r²SCAN+rVV10 gives BaZnP (C2/m) a threshold photon energy ħω_ib for interband absorption of 0.39 eV, a solar absorptance αs (opaque) of 66 %, a visible light transmittance of a 10 nm film of 44 %, an energy width ΔE of the hyperbolic window of 0.00 eV and a mean interband ε″ (800–2500 nm) of 4.5.
hybrid DFT (HSE06) predicts that the point defect Ge_Hf in HfO2 glass (remark: this method failed its lab check; a learned potential made the glass) has a site-to-site standard deviation of the ε(+1/0) transition level relative to the valence band maximum of 0.17 eV, a site-to-site standard deviation of the ε(0/-1) transition level relative to the valence band maximum of 0.29 eV, a site-to-site standard deviation of the ε(-1/-2) transition level relative to the valence band maximum of 0.39 eV and a site-to-site standard deviation of the ε(0/-2) transition level relative to the valence band maximum of 0.25 eV.
DFT (r2SCAN) gives ThSrB4C2 (R-3m, #166) a volume per atom of 13 A^3/atom.
DFT (r2SCAN) gives the NiSi/Ga2AsP(110) interface a γ_int of 1.22 J m⁻².
r²SCAN+rVV10 gives Ge5SbTe4 (I4/mmm, #139) a ρ of 6.47 g/cm3.
r²SCAN+U+rVV10 predicts that RbCaMn2I8 (P-3) has a magnitude of the Ca quadrupole coupling constant of 0.425 MHz, a highest pure quadrupole resonance frequency of calcium of 0.091 MHz, an EFG tensor eigenvalue Vzz for Mn of -0.56 ×10²¹ V/m², a manganese electric field gradient (EFG) asymmetry parameter of 0.00, a magnitude of the Mn quadrupole coupling constant of 4.44 MHz and a highest pure quadrupole resonance frequency of manganese of 1.33 MHz.
DFT (r2SCAN) gives AlInCu2S4 (I-4, #82) an E_above_hull of 5 meV atom⁻¹, a cohesive energy of the solid of 4.00 eV per atom and a ρ of 4.18 g/cm3.
DD-RSH-CAM gives the point defect Li_Sr in MgSrBaSi2O7 (P21, #4) (remark: further charges may be stable) an acceptor level (-/0) above Ev of 2.75 eV and an acceptor level (-/0) below Ec of 5.87 eV.
r²SCAN+rVV10 predicts that Sr8As5I (I-4, #82) has an EFG tensor eigenvalue Vzz for I of 2.60 ×10²¹ V/m², an iodine electric field gradient (EFG) asymmetry parameter of 0.00, a magnitude of the I quadrupole coupling constant of 43.3 MHz and a highest pure quadrupole resonance frequency of iodine of 13.0 MHz.
r²SCAN+rVV10 gives PaK2Br2Cl4 (I4/mmm, #139) a conduction-band effective mass parallel to the ab plane of 9.9 m₀ and a conduction-band effective mass along c of 5.2 m₀.
DFT (r2SCAN) predicts that LiTaCo2 (Fm-3m) has a volume per atom of 12 A^3/atom.
AMSET without the carriers' screening of phonons (r²SCAN's bands fitted to HSE06's, with spin-orbit coupling) predicts that Nb2SrO4 (Pbcm, #57) has a fraction of hole scattering due to polar phonons in the pure crystal at 600 K of 98 %, an AMSET peak σS² along the most favorable axis divided by σS² along the least favorable axis at equal p-type doping and 600 K of 2.1, a maximum p-type power factor along the best axis at 600 K from AMSET of 5.2 μW/(cm K²), an AMSET electrical conductivity at 600 K for a hole concentration of 10¹⁹ cm⁻³ of 27 S/cm and a μp from AMSET at 600 K and 10¹⁹ holes/cm³ of 17 cm² V⁻¹ s⁻¹.
DFT (r2SCAN) predicts that MnFe14Si (Cmmm) has a shear modulus μ of 69 GPa.
r²SCAN with spin–orbit coupling gives p-type carriers in Hg3Te2Br2 (I213, #199) a thermopower S with 1e+18 carriers/cm³ at 600 K of 792 μV/K, a thermopower S with 1e+19 carriers/cm³ at 600 K of 594 μV/K, a thermopower S with 1e+20 carriers/cm³ at 600 K of 395 μV/K and a thermopower S with 1e+21 carriers/cm³ at 600 K of 199 μV/K.
DFT (r2SCAN) predicts that Mn12Ti12C5 (F-43m, #216) has a ρ of 5.57 g/cm3, a cohesive energy of the solid of 4.96 eV per atom and a D(EF) of 0.78 per eV per atom.
hybrid DFT (HSE06) gives C20H6F12O12S4 (P-1, #2) a computed minimum vertical gap between the valence and conduction bands of 3.10 eV and a computed E_gap with SO coupling of 3.10 eV.
DFT (r2SCAN) gives Mo4Nb2Ti5 (P-1, #2) a mean Bader atomic volume of titanium of 13.2 Å^3, a mean Bader atomic volume of niobium of 19.0 Å^3 and a mean Bader atomic volume of molybdenum of 19.5 Å^3.
DFT (r2SCAN) gives Mg2BaGe (P4/nmm, #129) a reflectance at 450 nm of 52 %, a reflectance at 550 nm of 51 %, a reflectance at 633 nm of 47 % and a reflectance at 650 nm of 47 %.
DFT (r2SCAN) gives AlPd2Pr (Pnma, #62) a magnitude of the Al quadrupole coupling constant of 7.11 MHz and a highest pure quadrupole resonance frequency of aluminum of 2.13 MHz.
r²SCAN with HSE06 band edges gives Co on Ti's site in Ca4TiN4 (P-1) a number of unpaired electrons in the +2 charge state of 1, a number of unpaired electrons in the +1 charge state of 0.00, a number of unpaired electrons in the 0 charge state of 5, a number of unpaired electrons in the -1 charge state of 4 and a number of unpaired electrons in the -2 charge state of 3.
DFT (r2SCAN) gives the point defect Nb_Ta in Ta2Hf2CN3 (P-3m1, #164) (site fraction 1/8) a near-Fermi-level density of states (DOS, window half-width ≈ 0.4 eV) of 0.298 states/eV per atom.
DFT (r2SCAN) predicts that Ag on HfO2 (remark: a learned potential made the glass; this method failed a lab check: effective work function on HfO₂) has a WF_eff of 4.001 eV.
DFT (r2SCAN) predicts that IrCoTaMg (F-43m, #216) (remark: metallic, and in good metals electrons carry most of the heat) has a Pugh's ductility index (B/G) of 2.00, a compressional wave velocity of 5.06 km s⁻¹, a vt of 2.77 km s⁻¹, a vm of 3.09 km s⁻¹, a T_Debye of 375 K and a glass limit of κ_lat of 0.98 W m-1 K-1.
DFT (r2SCAN) gives Y4Ge3Si (Pmm2) a shear modulus μ of 63 GPa and a modulus of elasticity in tension of 152 GPa.
r²SCAN+rVV10 predicts that Hf19.4Al10.1Zr5.8La3.5O42.3N19 glass (remark: a learned potential made the glass) has an amorphous limit of thermal conductivity (Cahill–Pohl) at 300 K of 0.98 W m-1 K-1, a Cahill–Pohl κ_min in the high-temperature limit of 1.1 W m-1 K-1, a longitudinal sound velocity of 5.22 km s⁻¹ and a vT of 2.79 km s⁻¹.
DFT (r2SCAN) gives the (013) face of AlOs2Ta5Zr4 (Amm2, #38) a specific surface energy of 2.5 J m⁻².
PET-MAD-S 1.6+D3(BJ) (machine-learned potential) predicts that In3P2As (P63mc) has a minimum optical phonon frequency ω_min at the Γ point (imaginary modes negative) of 29.56 cm^-1, an average lattice thermal conductivity at 300 K of 32.86 W m-1 K-1, a lattice thermal conductivity perpendicular to the c axis at 300 K of 34.01 W m-1 K-1, a κL,c(300 K) of 30.56 W m-1 K-1 and a lattice thermal conductivity (κxx + κyy + κzz)/3 at 300 K with one isotope per element of 32.97 W m-1 K-1.
DFT (r2SCAN) predicts that InAg4Mg5 (P4/mmm, #123) has a DOS(EF) of 0.29 per eV per atom.
DFT (r2SCAN) predicts that Hg2BeTe3 (Cmc21) has a refractive index na (E ∥ a) of 3.223, a n (E ∥ b) of 3.233 and a refractive index nc (E ∥ c) of 3.146.
DFT (r2SCAN) gives InEu (P4/mmm, #123) a volume per atom of 31 A^3/atom.
DFT (r2SCAN) predicts that K3Cd2RhO6 (C2/m) has a heat of formation of -1.3 eV per atom.
DFT (r2SCAN) gives AlPtCo (Cmcm, #63) a heat of formation of -0.6 eV per atom.